DFT results

With PBEsol, we obtain for orthorhombic Ca8Mg5Zn [Cmmm, no. 65] a cell volume V of 869.7 Å³ and a number of formula units Z of 2.